Simulation summary

We ran HSE06 hybrid DFT on a vacancy–B defect pair (V$_\text{Be}$–B$_\text{Be}$) in wurtzite beryllium oxide (P6$_{3}$mc) and found that its metastable transition level above valence band (-1/-2) is 9.01 eV, its metastable transition level below conduction band (-1/-2) is 0.56 eV, its metastable transition level above valence band (-2/-3) is 7.66 eV, its metastable transition level below conduction band (-2/-3) is 1.92 eV, its metastable transition level above valence band (-3/-4) is 9.48 eV and its metastable transition level below conduction band (-3/-4) is 0.10 eV.
We ran r2SCAN meta-GGA on a F–C defect pair (F$_\text{i}$–C$_\text{O}$) in monoclinic hafnium oxide (remark: the host may rearrange around C_O–F_i(-1); C_O–F_i can rearrange into a lower defect) and found that its metastable transition level above valence band (-1/-2) is 3.35 eV.
We ran r2SCAN meta-GGA on Hf on La's site next to interstitial O in hexagonal La2O3 (P-3m1) (remark: the host may rearrange around Hf_La–O_i(-3)) and found that its metastable transition level above valence band (-2/-3) is 4.51 eV.
When a H–vacancy defect pair (H$_\text{i}$–V$_\text{Zn}$) in IGZO (P2/m) (alloy with ordered site occupancy) is calculated with HSE06 hybrid DFT (remark: the host may rearrange around v_Zn–H_i(+1)), the metastable transition level above valence band (+1/0) is 0.96 eV and the metastable transition level below conduction band (+1/0) is 2.03 eV.
When an In vacancy in c-indium oxide is calculated with PBE0, the metastable transition level above valence band (0/-1) is 2.52 eV, the metastable transition level above valence band (-1/-2) is 2.73 eV and the metastable transition level above valence band (-2/-3) is 2.16 eV.
When a Sb–As defect pair (Sb$_\text{Ge}$–As$_\text{Ge}$) in germanium is calculated with HSE06 hybrid DFT, the metastable transition level above valence band (+2/+1) is 0.52 eV, the metastable transition level below conduction band (+2/+1) is 0.23 eV, the metastable transition level above valence band (+1/0) is 0.40 eV and the metastable transition level below conduction band (+1/0) is 0.35 eV.
When a Si–Si defect pair (Si$_\text{Y}$–Si$_\text{Y}$) in cubic yttrium oxide (Ia$\bar{3}$) is calculated with HSE06 hybrid DFT, the metastable transition level above valence band (+2/+1) is 4.71 eV and the metastable transition level below conduction band (+2/+1) is 0.95 eV.
We ran HSE06 hybrid DFT on F on O's site next to interstitial O in beta-Ga2O3 (C2/m) (remark: F_O–O_i(0) has rearranged away from the named sites; F_O–O_i(-1) has rearranged away from the named sites) and found that its metastable transition level above valence band (0/-1) is 1.44 eV and its metastable transition level below conduction band (0/-1) is 2.74 eV.
We ran r2SCAN meta-GGA on As on Si's site next to C on O's site in α-quartz SiO2 (P3221) (remark: As_Si–C_O(+4) may not be converged; As_Si–C_O can rearrange into a lower defect; the host may rearrange around As_Si–C_O(+4)) and found that its metastable transition level above valence band (+4/+3) is -0.20 eV.
We ran r2SCAN meta-GGA on B on Ga's site next to a vacancy of As in zinc-blende GaAs (F-43m) (remark: the host may rearrange around B_Ga–v_As(-1); B_Ga–v_As can rearrange into a lower defect) and found that its metastable transition level above valence band (0/-1) is 0.72 eV.
When a Si–Ca defect pair (Si$_\text{Zr}$–Ca$_\text{Zr}$) in monoclinic zirconia (P2$_{1}$/c) is calculated with r2SCAN meta-GGA (remark: the host may rearrange around Ca_Zr–Si_Zr(0)), the metastable transition level above valence band (0/-1) is 0.97 eV.
We ran r2SCAN meta-GGA on C on B's site next to Mg on B's site in h-BN (P63/mmc) and found that its metastable transition level above valence band (0/-1) is 4.44 eV.